Calculations on Cr₂CaBa₂O₆ (I4/mmm) with r2SCAN+U yield a specific heat at constant volume at 298 K of 0.440 J/(g K).

Calculations on Ag2ZnSiO4 (Pc) with DFT (r2SCAN) yield a specific heat at constant volume at 298 K of 0.410 J/(g K).

With DFT (r2SCAN), we obtain for cubic BiLi₃ a specific heat at constant volume at 298 K of 0.389 J/(g K).

With r2SCAN+rVV10, we obtain for CsSCN (Pnma) a specific heat at constant volume at 298 K of 0.411 J/(g K).

Calculations on Zn₄Y₈Ba₅O₂₁ (I4/m) with DFT (r2SCAN) yield a specific heat at constant volume at 298 K of 0.400 J/(g K).

Calculations on Rb2AgBr3 (Pnma) with r2SCAN+rVV10 yield a specific heat at constant volume at 298 K of 0.284 J/(g K).

With DFT (r2SCAN), we obtain for Be₂MgS₃ (Cc) a specific heat at constant volume at 298 K of 0.850 J/(g K).

Calculations on β-Sr2SiO4 (P21/c) with DFT (r2SCAN) yield a specific heat at constant volume at 298 K of 0.489 J/(g K).